Simulation summary

Within r²SCAN, strontium orthogermanate [Pna2_1, #33] is found to have a net magnetization of 0.00 Bohr magnetons per atom. Within r²SCAN, the Ta-Mo-Os compound Ta6Mo2Os [C2/m, #12] is found to have a cell volume per atom of 16.9 Å3/atom. InMoO4 (indium molybdenum oxide) [C2/c, #15] was studied in r2SCAN+U, where its cv at 298 K equals 0.413 J/g·K. copper germanate [P2_1/c, #14] was studied in PBEsol+DMFT, where its largest screened d-shell local moment in the paramagnetic phase equals 0.885 μB and its maximum short-time (τ = 0) d-shell moment equals 0.956 μB. Within r²SCAN, CdAl4As4S [R3m, #160] (remark: without LO-TO splitting) is found to have a highest optical phonon frequency at Γ of 456 cm⁻¹. Within r2SCAN+SOC, the (010) face of Ca4AuSnN2 (calcium gold tin nitride) [Amm2, #38] (film thickness 5.2 Å) is found to have a density of states within about 0.2 eV of the Fermi energy of 0.321 states/eV per atom. In experiments on BiAsO4 (I41/a), the density is 7.64 g/cm³ (tetrarooseveltite, scheelite type, from X-ray cell). In experiments on BiAsO4 (phase not stated), the formation enthalpy is -795.21 kJ/mol (298.15 K). β-bismuth arsenate was studied in r²SCAN, where its E_above_hull equals 0.0 meV/atom, its atomisation energy per atom equals 4.18 eV/atom, its mass density equals 7.60 g/cc and its formation energy with SOC equals -1.334 eV/atom. Within HSE06, GaGe2Sb [I-42d, #122] is found to have a calculated direct gap Eg^dir of 0.41 eV, a calculated E_gap with SO coupling of 0.27 eV and a calculated smallest direct gap including spin–orbit coupling (SOC) of 0.27 eV. Within r2SCAN+rVV10, Ba3SnN [P63/mmc] is found to have a C11 of 44.9 GPa, a C12 of 19.0 GPa, a C13 of 8.2 GPa, a C33 of 71.0 GPa and a C44 of 3.5 GPa. Within r²SCAN, the (10-11) face of Na-Mg-Sn compound Na2MgSn [P6_3/mmc, #194] (terminated by Na over NaMg) is found to have a vacuum work function of 2.69 eV. The As_S defect in Ca2P2S6 [P2_1/c, #14] (4e site (0.27, 0.69, 0.95)) was studied in r2SCAN with HSE06 band edges, where its ε(0/-1) − Ev equals 1.83 eV and its Ec − ε(0/-1) equals 2.40 eV. Within r2SCAN+rVV10, Hg3AsS4Cl [P6_3mc, #186] is found to have a cell volume per atom of 24.1 Å3/atom. Within r2SCAN+U, Ca2NiIrO6 (calcium nickel iridium oxide) [P2_1/c, #14] is found to have a shear modulus of elasticity of 70.5 GPa, a Young's modulus of 184 GPa, a Poisson's ratio of 0.30, a mass density of 6.25 g/cc, an inverse volume compressibility of 156 GPa and an elastic anisotropy (universal index) of 0.11. Rb2LiYCl6 (rubidium lithium yttrium chloride) [P2_1/c, #14] was studied in r2SCAN+rVV10, where its cell volume per atom equals 26.9 Å3/atom. C8H8N2O4S2 [P2_1/c, #14] was studied in HSE06, where its calculated electronic band gap equals 3.95 eV. The (301) surface of ClF [I4mm] was studied in r2SCAN+rVV10 (remark: perhaps lowered by a distortion), where its E_surf equals 0.03 J/m². antifluorite lithium selenide was studied in r²SCAN, where its position of the strongest infrared absorption band equals 283 cm⁻¹, its band strength A of the most intense IR absorption equals 909 km/mol, its infrared intensity sum equals 909 km/mol and its highest infrared-active longitudinal optical mode frequency equals 389 cm⁻¹. K2Tl3Br5 (potassium thallium bromide) [C2/m, #12] was studied in r2SCAN+rVV10, where its electron density-of-states effective mass equals 2.0 m_0, its electron effective density of states (Nc) at 300 K equals 6.9e+19 cm^-3, its CB1–CB2 separation equals 0.30 eV, its hole eff. mass equals 2.1 m_0, its density of states effective mass of holes equals 5.4 m_0 and its effective density of states at the valence band edge at 300 K equals 3.2e+20 cm^-3. Ba3IrIn2 [C2/c] was studied in r²SCAN, where its plasma frequency equals 2.07 eV, its vF,rms equals 2.90 ×10⁵ m/s, its ρ0 × λ equals 35.9 ×10⁻¹⁶ Ω m², its lowest free-carrier plasma energy equals 1.38 eV, its maximum Drude plasma frequency equals 2.90 eV and its resistivity × MFP along the best axis equals 20.0 ×10⁻¹⁶ Ω m². non-crystalline Al0.57Zn0.19Na0.14Si0.1O1.32 was studied in r2SCAN+rVV10 (remark: a learned potential made the glass; this method failed its lab check; its conductivities tend to be low), where its Allen–Feldman thermal conductivity κAF at T = 600 K equals 1.20 W/mK. KAg3O2 (potassium silver oxide) [Ibam, #72] was studied in r²SCAN, where its r2SCAN gap without SOC equals 0.93 eV. a crystalline HfWN2/a-ZrO2 stack, with 2 O/nm² at the interface was studied in r²SCAN (remark: a learned potential made the glass), where its Φm of the separated electrode equals 4.911 eV and its rigid work of separation equals 4.459 J/m². HgIn2Se4 [I-4] was studied in r2SCAN and r2SCAN+rVV10 (remark: signs depend on the cell's orientation), where its Pockels tensor component r41 equals -6.59 pm/V, its Pockels tensor component r63 equals -5.23 pm/V, its Pockels tensor component r51 equals 0.75 pm/V and its Pockels tensor component r13 equals 0.60 pm/V. Within r2SCAN+rVV10, Sr2Ag4SnSb3 (strontium silver tin antimonide) [P-4m2, #115] is found to have a density of electronic states at εF of 0.31 per eV per atom. Ag2F5 (silver fluoride) [C2/m, #12] was studied in r²SCAN, where its electron occupation of the 4d subshell per silver atom equals 9.1, its occupied Ag 4d band centre relative to the VBM equals -3.04 eV, its electron occupation of the 2p subshell per fluorine atom equals 5.6 and its occupied F 2p band centre relative to the VBM equals -3.16 eV. Nb2O3F3 [Cm, #8] was studied in r2SCAN+rVV10, where its cell volume per atom equals 16.0 Å3/atom. Within r2SCAN+rVV10, CsBiCdCl6 [P312] is found to have an E_above_hull of 36 meV/atom, an atomisation energy per atom of 2.95 eV/atom, a mass density of 3.50 g/cc and a formation energy with SOC of -1.507 eV/atom. Within r²SCAN, the La-Rh-Ir-Sn compound La2RhIr3Sn4 [P-4m2, #115] is found to have a N(EF) with SOC of 0.57 per eV per atom. Within r²SCAN, the Ag-Zn compound Ag4Zn5 [I4/mmm, #139] is found to have a density of states within about 0.4 eV of the Fermi energy of 0.231 states/eV per atom. Tl2ThBr4Cl2 [C2/m, #12] was studied in r2SCAN+rVV10, where its E_above_hull equals 43 meV/atom, its atomisation energy per atom equals 3.84 eV/atom, its mass density equals 5.68 g/cc and its formation energy with SOC equals -1.622 eV/atom. Within r2SCAN+rVV10, Ba2Sr2Sb2S [I4/mmm] is found to have a principal EFG component Vzz at the Ba site of -10.5 ×10²¹ V/m², a Ba quadrupolar asymmetry parameter ηQ of 0.00, an abs(CQ) for Ba of 59.7 MHz, a max. NQR freq. (Ba) of 29.8 MHz, a principal EFG component Vzz at the Sr site of -11.6 ×10²¹ V/m² and a Sr quadrupolar asymmetry parameter ηQ of 0.16. antiperovskite Mg3NAs [Pm-3m, #221] (at 10 gigapascals) was studied in SevenNet-l3i5 (machine-learned potential), where its cell volume per atom equals 13.9 Å3/atom.